r2SCAN gives Zr8MnNi (#12) a unit-cell volume (Z = 2) of 408.5 Å³.

PET-OMat-S (machine-learned potential) gives Co2NiCu (R3m) a unit-cell volume (hexagonal axes, Z = 3) of 132.6 Å³ and a volume per atom of 11.05 Å³.

r2SCAN gives BaNi2P4 (Immm) a unit-cell volume of 245.7 Å³, a number of atoms in the cell of 14 and a volume per atom of 17.55 Å³.

PET-OMat-S (machine-learned potential) predicts that Cs3TaSe3Te (Cmc21) has a unit-cell volume of 1435 Å³ and a number of formula units Z of 4.

r2SCAN gives Mn2NiPd9 (P4/mmm) a unit-cell volume (Z = 1) of 175.0 Å³.

r2SCAN predicts that Hf4CN3 (C2/c) has a unit-cell volume of 375.3 Å³, a number of atoms in the cell of 32 and a volume per atom of 11.73 Å³.

PET-OMAD-S (machine-learned potential) predicts that zinc-blende HgSe (F-43m) has a unit-cell volume (Z = 4) of 230.7 Å³ and a volume per atom of 28.84 Å³.

SevenNet-l3i5 (machine-learned potential) gives Au2In2SnSb (#160) a unit-cell volume (hexagonal axes) of 464.4 Å³ and a number of atoms in the cell of 18.